V3PO7 (space group R3m) by HSE06 → total magnetic moment per formula unit 6.00 μ_B
VBr3 (space group P-1) by r2SCAN+U (remark: the magnetic order is undecided) → total magnetic moment per formula unit 2.0 μ_B
tetragonal BaRhIrSb2 (space group I-4m2) by r2SCAN+rVV10 → total magnetic moment per formula unit 0.00 μ_B
cubic LaFeF6 (space group Fm-3m) by SCAN (remark: other calculations of this phase find no net moment) → total magnetic moment per formula unit 5.00 μ_B
orthorhombic V2CrPd (space group Ama2) by PBEsol (remark: another spin order may be lower) → total magnetic moment per formula unit 0.61 μ_B
tetragonal RbTi2OTe2 (space group P4/mmm) by r2SCAN+rVV10 → total magnetic moment per formula unit 0.00 μ_B
cubic TaPt3 (space group Pm-3m) by PBEsol → total magnetic moment per formula unit 0.00 μ_B
orthorhombic GdPtSn (space group Pnma) by r²SCAN (remark: the magnetic order is undecided) → total magnetic moment per formula unit 0.00 μ_B
hexagonal CoCN2 (cobalt carbodiimide) (space group P63/mmc) by r2SCAN+U → total magnetic moment per formula unit 0.00 μ_B
triclinic Ba3YWAs5 (space group P-1) by HSE06 → total magnetic moment per formula unit 0.00 μ_B
trigonal Hf2ON2 (space group P3m1) by HSE06 → total magnetic moment per formula unit 0.00 μ_B
trigonal Co3Pd2Pt3 (space group P3m1) by SCAN+rVV10 (remark: another spin order may be lower) → total magnetic moment per formula unit 7.71 μ_B